| Compound | Symmetry | System | Theory | Result | observed |
|---|---|---|---|---|---|
| fergusonite LaNbO<sub>4</sub> | - | at 4 GPa | DFT (PBEsol) | lowest Γ-point phonon frequency excluding acoustic modes (imaginary reported as negative) 118.0 cm^-1; average linear thermal expansion coefficient at 300 K 7.758 ppm/K; Grüneisen parameter at 300 K 1.432; isobaric heat capacity at 300 K 116.88 J/(mol K); S at 298.15 K 119.04 J/(mol K) | LaNbO4 (C2/c) at ambient pressure: linear thermal expansion coefficient 14 10⁻⁶/K (298 to 777 K) |
| RbPb2Cl5 | I4/mcm | - | PBEsol, harmonic | ω<sub>upper</sub>/ω<sub>lower</sub> for the first phonon band gap (PBEsol, 1 if none) 1; ZPE (PBEsol) 19.6 meV/atom; vibrational entropy at 298 K (PBEsol) 370.4 J/(mol K) | - |
| cubic BaCl<sub>2</sub> | Fm-3m, No. 225 | - | DFT (LDA) | average linear thermal expansion coefficient at 300 K 18.46 ppm/K; Grüneisen parameter at 300 K 1.642; isobaric heat capacity at 300 K 74.13 J/(mol K); S at 298.15 K 117.60 J/(mol K) | BaCl2 (Pnma): heat capacity 75.14 J/(mol K), standard entropy 123.68 J/(mol K) |
| NdRu2BeC | Cmcm, #63 | - | PBEsol, quasi-harmonic to first order, at constant pressure, with the electrons' part, if any | isobaric heat capacity C<sub>p</sub> at 300 K (PBEsol) 106.0 J/(mol K) | - |
| Ti<sub>4</sub>N<sub>5</sub> | I4/m, No. 87 | - | a learned potential, harmonic, at constant volume, on a structure that the potential relaxed and DFT didn't | harmonic phonon heat capacity at 298 K calculated with a machine-learned potential 160.2 J/(mol K) | - |
| GaBAs<sub>2</sub> | R3m, No. 160 | - | DFT (PBEsol) | S at 298.15 K 99.12 J/(mol K) | - |
| PdS | P4<sub>2</sub>/mmc, No. 131 | - | PET-OMAD-S (machine-learned potential) | S at 298.15 K 56.72 J/(mol K) | PdS (P42/m): standard entropy 46 J/(mol K) (298 K) |
| La<sub>3</sub>YS<sub>4</sub> | Pm-3m, No. 221 | - | DFT (PBEsol) | average linear thermal expansion coefficient at 300 K 10.40 ppm/K; Grüneisen parameter at 300 K 1.741; isobaric heat capacity at 300 K 191.36 J/(mol K); S at 298.15 K 260.80 J/(mol K) | - |